{"formula": "SrRh3Ge2", "sg": "P6/mmm", "xc": "DFT-r2SCAN", "Bader volume averaged over Sr sites [Å3]": 17.8, "Bader volume averaged over Rh sites [Å3]": 19.5, "Bader volume averaged over Ge sites [Å3]": 14.7}
{"formula": "monoclinic La2SiO5(100)/pyrochlore Gd2Ti2O7(100) interface, coincidence cell 2", "xc": "r2SCAN+rVV10 with HSE06 band edges", "remark": "4f levels left out", "valence band lineup (La2SiO5 measured from Gd2Ti2O7) [eV]": 0.334, "conduction band lineup (La2SiO5 measured from Gd2Ti2O7) [eV]": 2.08}
{"formula": "SrTiSiO5", "sg": "C2/c, #15", "case": "hole carriers", "xc": "HSE06 + SOC", "absolute Seebeck coefficient S(T = 900 K) at doping level N = 1e+18 cm⁻³ [μV K⁻¹]": 845, "absolute Seebeck coefficient S(T = 900 K) at doping level N = 1e+19 cm⁻³ [μV K⁻¹]": 647, "absolute Seebeck coefficient S(T = 900 K) at doping level N = 1e+20 cm⁻³ [μV K⁻¹]": 449, "absolute Seebeck coefficient S(T = 900 K) at doping level N = 1e+21 cm⁻³ [μV K⁻¹]": 252}
{"formula": "molybdenum sesquisulfide", "sg": "P21/m, #11", "experiment": "formation enthalpy = -98 kcal/mol (298 K)", "xc": "DFT-r2SCAN", "heat of formation [eV per atom]": -0.82}
{"formula": "TiCo7", "sg": "Fm-3m, #225", "xc": "BLYP", "remark": "doubtful", "volume per atom [Å3/atom]": 11.8}
{"formula": "beta-gallium oxide", "sg": "C2/m, #12", "case": "point defect Ga(i)", "xc": "DFT-HSE06", "μ_spin(q = +3) [Bohr magnetons]": 0, "μ_spin(q = +1) [Bohr magnetons]": 0}
{"formula": "BaCu2GaS4", "sg": "I-42m, #121", "case": "point defect Ga(S)^{0}, 32-atom supercell", "xc": "optB88-vdW", "density of states within about 0.4 eV of the Fermi energy [states/eV per atom]": 0.304}
{"formula": "ScHfPt2", "sg": "Cmcm, #63", "xc": "DFT-r2SCAN", "principal EFG component Vzz at the Sc site [×10²¹ V/m²]": -1.23, "scandium electric field gradient (EFG) asymmetry parameter": 0.37, "modulus of the scandium nuclear quadrupole coupling e²Qq/h [MHz]": 6.57, "maximum scandium nuclear quadrupole resonance (NQR) frequency [MHz]": 1.39, "principal EFG component Vzz at the Hf site [×10²¹ V/m²]": 4.23}